Simulation summary

When V6PbGe (P-6m2) is calculated with DFT-PBEsol, the cell volume (8 atoms) is 115.8 Å³.